* α-Ti: PBE unit cell volume 34.58 Å³, number of atoms in the cell 2
* monoclinic RbKCaSnO4 [P2/m]: mBEEF conventional cell volume (Z = 1) 126.0 Å³
* orthorhombic RaCu2Te2 [Pnma]: r2SCAN+rVV10 unit-cell volume 525.8 Å³, number of atoms in the cell 20, volume per atom 26.29 Å³
* tetragonal BaFe2TiO6 [P4/mmm]: PBEsol (remark: doubtful) unit cell volume 104.8 Å³, number of formula units Z 1, volume per atom 10.48 Å³
* cubic Ba2GaVO6 [Fm-3m]: PBEsol unit cell volume 484.6 Å³, number of formula units Z 4
* B2 RhAl: PET-MAD-S 1.6 (machine-learned potential) unit cell volume 26.48 Å³, number of atoms in the cell 2
* trigonal Cs2PdF6 [P-3m1]: PBEsol conventional cell volume (Z = 1) 165.5 Å³
* orthorhombic LaLuO3 [Pnma]: r2SCAN volume of the unit cell 292.7 Å³, number of atoms in the cell 20
* tetragonal In4AlSb5 [I-4]: HSE06 unit-cell volume 675.9 Å³, number of formula units Z 2
* ScInN2 [Pmn21]: LDA unit cell volume 115.6 Å³, number of formula units Z 2
* tetragonal MnFeNi2 [I-4m2]: MACE-MPA-0 (machine-learned potential) volume of the conventional unit cell (Z = 2) 93.12 Å³
* monoclinic Ca3TaO6 [C2/m]: AM05 unit cell volume 271.1 Å³, number of formula units Z 2, volume per atom 13.56 Å³
* tetragonal GeBi2Se2Te2 [I-4m2]: r2SCAN conventional cell volume 420.8 Å³, number of atoms in the cell 14
* cubic Pt4AlGa3Ge4 [P-43m]: PET-MAD-S 1.6 (machine-learned potential) conventional cell volume 210.1 Å³, number of atoms in the cell 12
* rhombohedral Al2GaSb3 [R3]: PBEsol conventional cell volume (hexagonal axes) 1042 Å³, number of atoms in the cell 36
* monoclinic Ba3Fe2O8 [C2/m]: r2SCAN+U conventional cell volume (26 atoms) 405.6 Å³